Sc₂MgO₄ (Fd3̄m) by rigid-ion Morse (force field) -> volume of the conventional unit cell (Z = 8) 672.5 Å³
GaIn3N3As (P3m1) by WC -> volume of the conventional unit cell (Z = 1) 139.0 Å³, volume per atom 17.38 Å³
monoclinic ScNa₃F₆ by HSE06 hybrid DFT -> volume of the conventional unit cell (20 atoms) 265.6 Å³, volume per atom 13.28 Å³
GeSi2 (Imm2) by GGA-PBEsol -> volume of the conventional unit cell 250.0 Å³, number of atoms in the cell 12
InAl₃PAs₂Sb (Amm2) by r2SCAN meta-GGA -> volume of the conventional unit cell 322.4 Å³, number of formula units Z 2
Ni2In-type BaH₂ by GGA-PBEsol -> volume of the conventional unit cell (6 atoms) 98.54 Å³
Hf₃C₂F (P3̄m1) by HSE06 hybrid DFT -> volume of the conventional unit cell (6 atoms) 80.24 Å³, volume per atom 13.37 Å³
RhIr₃ (C2/m) by GGA-PBEsol -> volume of the conventional unit cell (Z = 2) 111.4 Å³
PtRh₄Ti (F4̄3m) by SCAN+rVV10 -> volume of the conventional unit cell (24 atoms) 352.4 Å³, volume per atom 14.69 Å³
CuK₂SiO₄ (Pca2₁) by r2SCAN meta-GGA -> volume of the conventional unit cell (Z = 8) 903.0 Å³
AsCl7 (P21/m) by r2SCAN+D4 -> volume of the conventional unit cell (Z = 2) 522.6 Å³
Zr₄Mg₅ (I4/mmm) by MACE-MPA-0 (machine-learned potential) -> volume of the conventional unit cell (Z = 2) 408.9 Å³
Zn₇S₄Se₃ (R3m) by GGA-PBEsol -> volume of the conventional unit cell (hexagonal axes, 42 atoms) 863.7 Å³
Pt2Ga3 (C2/m) by HSE06 hybrid DFT -> volume of the conventional unit cell 163.8 Å³, number of formula units Z 2
AgP₂ (P2₁/c) by r2SCAN meta-GGA -> volume of the conventional unit cell (12 atoms) 227.4 Å³
PdBaF₄ (I4/mcm) by r2SCAN+rVV10 -> volume of the conventional unit cell 408.7 Å³, number of formula units Z 4, volume per atom 17.03 Å³